DFT results

tetragonal PdPt5 in P4/mmm by EAM (force field) → volume of the conventional unit cell (Z = 1) 89.78 Å³, volume per atom 14.96 Å³
half-Heusler MnPtSn in F-43m by B3LYP → volume of the conventional unit cell 255.2 Å³, number of atoms in the cell 12
BaHBr2 in P2/m by optPBE-vdW → volume of the conventional unit cell (8 atoms) 236.6 Å³
La2PbS4 in I-42d by PET-OMAD-S (machine-learned potential) → volume of the conventional unit cell 659.9 Å³, number of formula units Z 4, volume per atom 23.57 Å³
orthorhombic BiZr2Ti2Sb in Cmcm by r²SCAN+SOC → volume of the conventional unit cell (24 atoms) 518.5 Å³
tetragonal OsCr8 in I4/mmm by PBEsol → volume of the conventional unit cell (18 atoms) 207.3 Å³
tetragonal SnCs2Cl4I2 in I4/mmm by BEEF-vdW → volume of the conventional unit cell 720.6 Å³, number of formula units Z 2, volume per atom 40.03 Å³
CaAl2O4 in P21 by r²SCAN+rVV10 → volume of the conventional unit cell 352.5 Å³, number of formula units Z 4
rhombohedral PbAl2SrO6 in R32 by MACE-MPA-0 (machine-learned potential) → volume of the conventional unit cell (hexagonal axes, Z = 3) 333.1 Å³
orthorhombic ordered AlP0.2As0.8 in Imm2 by r2SCAN → volume of the conventional unit cell (20 atoms) 447.8 Å³
tetragonal Zr5SiSb2 in I4/mcm by r²SCAN+rVV10 → volume of the conventional unit cell (32 atoms) 665.6 Å³
YGaAlN3 in Cm by PET-OMAD-S (machine-learned potential) → volume of the conventional unit cell (24 atoms) 305.5 Å³
tetragonal hafnium molybdate in P4/nnc by r2SCAN → volume of the conventional unit cell (22 atoms) 327.1 Å³
NaIrSe2 in R-3m by r²SCAN+SOC → volume of the conventional unit cell (hexagonal axes) 246.6 Å³, number of formula units Z 3, volume per atom 20.55 Å³
alpha-Ga4GeO8 by HSE06 → volume of the conventional unit cell (Z = 2) 282.4 Å³
rhombohedral CuMo in R-3m by SevenNet-0 (machine-learned potential) → volume of the conventional unit cell (hexagonal axes, 6 atoms) 85.59 Å³